DFT results

Ti₃Ni₂B₆ (Cmmm)
functional: r2SCAN
volume: 9.1 Å³/atom

Zn₂Ge₂AsP₃ (C2), p-type conduction
functional: r²SCAN + spin-orbit coupling
highest power factor over relaxation time (300 K): 13 ×10¹⁰ W/(m K² s)
highest power factor over relaxation time (600 K): 40 ×10¹⁰ W/(m K² s)
highest power factor over relaxation time (900 K): 73 ×10¹⁰ W/(m K² s)

Bi₂MoO₆ (I-42m)
functional: r²SCAN shifted to the HSE06 gap
refractive index at 589 nm (across c): 2.44
refractive index at 589 nm (along c): 2.40

MgZnS₂ (I-42d), at 3 GPa
functional: PBEsol
lowest optical phonon at the zone centre (negative if imaginary): 91.31 cm⁻¹
mean electronic relative permittivity: 5.021
long-wavelength refractive index (mean over directions): 2.241
birefringence (extraordinary less ordinary index): 0.017

Ba₅BiMo₄O₈F₂₁ (P1)
functional: derived from HSE06, and from the study of self-trapping (r²SCAN, with the carrier's self-interaction removed), with any spin-orbit correction
theoretical band gap, with any spin-orbit shift, less the depth of the self-trapped hole's level: 2.04 eV

Ag₂CdSiTe₃Se (Cm)
functional: r²SCAN + spin-orbit coupling
remark: The undoped crystal's own electrons and holes change the coefficient by 10 μV/K or more up to 10¹⁸ per cm³ at 600 K and up to 10¹⁹ at 900 K, and the second set's often at heavier doping and lower temperature too. Those values hang on the gap, and on giving electrons and holes the same relaxation time. r2SCAN usually makes a gap too narrow. HSE06 gives these bands a gap of 1.01 eV
undoped Seebeck coefficient with scattering by density of states (300 K): -969 μV/K
undoped Seebeck coefficient with scattering by density of states (600 K): -498 μV/K
undoped Seebeck coefficient with scattering by density of states (900 K): -323 μV/K

(110)-oriented Fr₂KYBr₆ surface (Fm-3m), film thickness 8.2 Å
functional: PBEsol
surface ionization energy: 6.18 eV

glassy lanthanum-silicon-oxygen (18.2 at.% La, 18.2 at.% Si and 63.6 at.% O), C-for-Si substitution, mean of the individual site values
functional: HSE06
remark: this method failed its lab check; a learned potential made the glass
effective correlation energy U (charge -1): -1.86 eV